First-principles data

With EV93, we obtain for cubic Tl₃TaS₄ (space group I-43m, no. 217) a mean electronic relative permittivity of 5.820, a long-wavelength refractive index (mean over directions) of 2.412 and a birefringence (extraordinary less ordinary index) of 0.000.
Calculations on ε-tellurium(IV) iodide (lattice parameters and atomic positions from r2SCAN+rVV10) with r2SCAN+rVV10 with independent particles and HSE06's gap, where absorption reaches 1 per μm yield a computed optical gap of 2.31 eV.